Calculated properties

[r2SCAN+rVV10] melt-quenched amorphous Hf0.59Al0.36Zr0.05Ox (remark: a learned potential made the glass; this method failed its lab check; its conductivities tend to be low): Allen-Feldman thermal conductivity (100 K) = 0.374 W/(m K), Allen-Feldman thermal conductivity (150 K) = 0.545 W/(m K), Allen-Feldman thermal conductivity (200 K) = 0.682 W/(m K), Allen-Feldman thermal conductivity (250 K) = 0.786 W/(m K), Allen-Feldman thermal conductivity (400 K) = 0.960 W/(m K), Allen-Feldman thermal conductivity (500 K) = 1.02 W/(m K)
[r2SCAN+rVV10] melt-quenched amorphous Sn0.56Zn0.38Zr0.06Ox (remark: a learned potential made the glass; this method failed its lab check; its conductivities tend to be low): Allen-Feldman thermal conductivity (100 K) = 0.456 W/(m K), Allen-Feldman thermal conductivity (150 K) = 0.610 W/(m K), Allen-Feldman thermal conductivity (200 K) = 0.716 W/(m K), Allen-Feldman thermal conductivity (250 K) = 0.790 W/(m K), Allen-Feldman thermal conductivity (400 K) = 0.905 W/(m K), Allen-Feldman thermal conductivity (500 K) = 0.940 W/(m K)
[r2SCAN+rVV10] amorphous Ge26Te49S25 (remark: a learned potential made the glass; this method failed its lab check; its conductivities tend to be low): Allen-Feldman thermal conductivity (600 K) = 0.128 W/(m K)
[r2SCAN+rVV10] melt-quenched amorphous Zn0.79Si0.21Ox (remark: a learned potential made the glass; this method failed its lab check; its conductivities tend to be low): Allen-Feldman thermal conductivity (100 K) = 0.421 W/(m K), Allen-Feldman thermal conductivity (150 K) = 0.528 W/(m K), Allen-Feldman thermal conductivity (200 K) = 0.596 W/(m K), Allen-Feldman thermal conductivity (250 K) = 0.642 W/(m K), Allen-Feldman thermal conductivity (400 K) = 0.715 W/(m K), Allen-Feldman thermal conductivity (500 K) = 0.739 W/(m K)
[r2SCAN+rVV10] melt-quenched amorphous Te0.52As0.48 (remark: a learned potential made the glass; this method failed its lab check; its conductivities tend to be low): Allen-Feldman thermal conductivity (100 K) = 0.124 W/(m K), Allen-Feldman thermal conductivity (150 K) = 0.129 W/(m K), Allen-Feldman thermal conductivity (200 K) = 0.130 W/(m K), Allen-Feldman thermal conductivity (250 K) = 0.131 W/(m K), Allen-Feldman thermal conductivity (400 K) = 0.132 W/(m K), Allen-Feldman thermal conductivity (500 K) = 0.133 W/(m K)
[r2SCAN+rVV10] melt-quenched amorphous Si0.3Ga0.26Zn0.25W0.19Ox (remark: a learned potential made the glass; this method failed its lab check; its conductivities tend to be low): Allen-Feldman thermal conductivity (600 K) = 0.642 W/(m K)
[r2SCAN+rVV10] melt-quenched amorphous Al0.35Sn0.31In0.2Ga0.14Ox (remark: a learned potential made the glass; this method failed its lab check; its conductivities tend to be low): Allen-Feldman thermal conductivity (100 K) = 0.394 W/(m K), Allen-Feldman thermal conductivity (150 K) = 0.547 W/(m K), Allen-Feldman thermal conductivity (200 K) = 0.661 W/(m K), Allen-Feldman thermal conductivity (250 K) = 0.743 W/(m K), Allen-Feldman thermal conductivity (400 K) = 0.879 W/(m K), Allen-Feldman thermal conductivity (500 K) = 0.922 W/(m K)
[r2SCAN+rVV10] amorphous Ge17Te64Se19 (remark: a learned potential made the glass; this method failed its lab check; its conductivities tend to be low): Allen-Feldman thermal conductivity (100 K) = 0.117 W/(m K), Allen-Feldman thermal conductivity (150 K) = 0.121 W/(m K), Allen-Feldman thermal conductivity (200 K) = 0.122 W/(m K), Allen-Feldman thermal conductivity (250 K) = 0.123 W/(m K), Allen-Feldman thermal conductivity (400 K) = 0.124 W/(m K), Allen-Feldman thermal conductivity (500 K) = 0.124 W/(m K)
[r2SCAN+rVV10] melt-quenched amorphous Zn0.62Al0.38Ox (remark: a learned potential made the glass; this method failed its lab check; its conductivities tend to be low): Allen-Feldman thermal conductivity (100 K) = 0.428 W/(m K), Allen-Feldman thermal conductivity (150 K) = 0.570 W/(m K), Allen-Feldman thermal conductivity (200 K) = 0.669 W/(m K), Allen-Feldman thermal conductivity (250 K) = 0.739 W/(m K), Allen-Feldman thermal conductivity (400 K) = 0.853 W/(m K), Allen-Feldman thermal conductivity (500 K) = 0.889 W/(m K)
[r2SCAN+rVV10] melt-quenched amorphous hafnium zirconium oxide (Hf0.6Zr0.4O2) (remark: a learned potential made the glass; this method failed its lab check; its conductivities tend to be low): Allen-Feldman thermal conductivity (600 K) = 1.06 W/(m K)
[r2SCAN+rVV10] amorphous Si23Sb21Ag5Te51 (remark: a learned potential made the glass; this method failed its lab check; its conductivities tend to be low): Allen-Feldman thermal conductivity (100 K) = 0.119 W/(m K), Allen-Feldman thermal conductivity (150 K) = 0.123 W/(m K), Allen-Feldman thermal conductivity (200 K) = 0.125 W/(m K), Allen-Feldman thermal conductivity (250 K) = 0.126 W/(m K), Allen-Feldman thermal conductivity (400 K) = 0.127 W/(m K), Allen-Feldman thermal conductivity (500 K) = 0.127 W/(m K)
[r2SCAN+rVV10] melt-quenched amorphous Ti0.35Si0.33Nb0.32Ox (remark: a learned potential made the glass; this method failed its lab check; its conductivities tend to be low): Allen-Feldman thermal conductivity (600 K) = 0.950 W/(m K)
[r2SCAN+rVV10] amorphous Si43Y26Al24B7 oxide (remark: a learned potential made the glass; this method failed its lab check; its conductivities tend to be low): Allen-Feldman thermal conductivity (100 K) = 0.411 W/(m K), Allen-Feldman thermal conductivity (150 K) = 0.567 W/(m K), Allen-Feldman thermal conductivity (200 K) = 0.676 W/(m K), Allen-Feldman thermal conductivity (250 K) = 0.754 W/(m K), Allen-Feldman thermal conductivity (400 K) = 0.887 W/(m K), Allen-Feldman thermal conductivity (500 K) = 0.932 W/(m K)
[r2SCAN+rVV10] amorphous Ge32As29Se39 (remark: a learned potential made the glass; this method failed its lab check; its conductivities tend to be low): Allen-Feldman thermal conductivity (100 K) = 0.164 W/(m K), Allen-Feldman thermal conductivity (150 K) = 0.176 W/(m K), Allen-Feldman thermal conductivity (200 K) = 0.182 W/(m K), Allen-Feldman thermal conductivity (250 K) = 0.184 W/(m K), Allen-Feldman thermal conductivity (400 K) = 0.187 W/(m K), Allen-Feldman thermal conductivity (500 K) = 0.188 W/(m K)
[r2SCAN+rVV10] melt-quenched amorphous silicon magnesium oxynitride (Si0.81Mg0.19O1.576N0.156) (remark: a learned potential made the glass; this method failed its lab check; its conductivities tend to be low): Allen-Feldman thermal conductivity (600 K) = 1.23 W/(m K)
[r2SCAN+rVV10] amorphous Ti92Nb8 oxide (remark: a learned potential made the glass; this method failed its lab check; its conductivities tend to be low): Allen-Feldman thermal conductivity (600 K) = 1.43 W/(m K)
[r2SCAN+rVV10] melt-quenched amorphous Se0.77In0.15Te0.08 (remark: a learned potential made the glass; this method failed its lab check; its conductivities tend to be low): Allen-Feldman thermal conductivity (100 K) = 0.133 W/(m K), Allen-Feldman thermal conductivity (150 K) = 0.140 W/(m K), Allen-Feldman thermal conductivity (200 K) = 0.142 W/(m K), Allen-Feldman thermal conductivity (250 K) = 0.143 W/(m K), Allen-Feldman thermal conductivity (400 K) = 0.145 W/(m K), Allen-Feldman thermal conductivity (500 K) = 0.145 W/(m K)
[r2SCAN+rVV10] amorphous In57Ga24Sn19 oxide (remark: a learned potential made the glass; this method failed its lab check; its conductivities tend to be low): Allen-Feldman thermal conductivity (100 K) = 0.448 W/(m K), Allen-Feldman thermal conductivity (150 K) = 0.592 W/(m K), Allen-Feldman thermal conductivity (200 K) = 0.692 W/(m K), Allen-Feldman thermal conductivity (250 K) = 0.761 W/(m K), Allen-Feldman thermal conductivity (400 K) = 0.867 W/(m K), Allen-Feldman thermal conductivity (500 K) = 0.899 W/(m K)
[r2SCAN+rVV10] amorphous Ge17In12Ag5Te66 (remark: a learned potential made the glass; this method failed its lab check; its conductivities tend to be low): Allen-Feldman thermal conductivity (600 K) = 0.141 W/(m K)
[r2SCAN+rVV10] amorphous Hf75Lu25 oxide (remark: a learned potential made the glass; this method failed its lab check; its conductivities tend to be low): Allen-Feldman thermal conductivity (100 K) = 0.404 W/(m K), Allen-Feldman thermal conductivity (150 K) = 0.550 W/(m K), Allen-Feldman thermal conductivity (200 K) = 0.660 W/(m K), Allen-Feldman thermal conductivity (250 K) = 0.740 W/(m K), Allen-Feldman thermal conductivity (400 K) = 0.868 W/(m K), Allen-Feldman thermal conductivity (500 K) = 0.907 W/(m K)
[r2SCAN+rVV10] melt-quenched amorphous Si0.51La0.36Al0.13Ox (remark: a learned potential made the glass; this method failed its lab check; its conductivities tend to be low): Allen-Feldman thermal conductivity (600 K) = 0.775 W/(m K)
[r2SCAN+rVV10] melt-quenched amorphous indium gallium oxide (In0.73Ga0.27O1.5) (remark: a learned potential made the glass; this method failed its lab check; its conductivities tend to be low): Allen-Feldman thermal conductivity (600 K) = 0.858 W/(m K)
[r2SCAN+rVV10] amorphous Ge6Te59Se35 (remark: a learned potential made the glass; this method failed its lab check; its conductivities tend to be low): Allen-Feldman thermal conductivity (100 K) = 0.128 W/(m K), Allen-Feldman thermal conductivity (150 K) = 0.132 W/(m K), Allen-Feldman thermal conductivity (200 K) = 0.133 W/(m K), Allen-Feldman thermal conductivity (250 K) = 0.134 W/(m K), Allen-Feldman thermal conductivity (400 K) = 0.135 W/(m K), Allen-Feldman thermal conductivity (500 K) = 0.135 W/(m K)
[r2SCAN+rVV10] melt-quenched amorphous silicon-carbon-nitrogen (33 at.% Si, 50 at.% C and 17 at.% N, ρ = 2.460 g/cm³) (remark: a learned potential made the glass; this method failed its lab check; its conductivities tend to be low): Allen-Feldman thermal conductivity (100 K) = 0.455 W/(m K), Allen-Feldman thermal conductivity (150 K) = 0.726 W/(m K), Allen-Feldman thermal conductivity (200 K) = 0.924 W/(m K), Allen-Feldman thermal conductivity (250 K) = 1.06 W/(m K), Allen-Feldman thermal conductivity (400 K) = 1.28 W/(m K), Allen-Feldman thermal conductivity (500 K) = 1.35 W/(m K)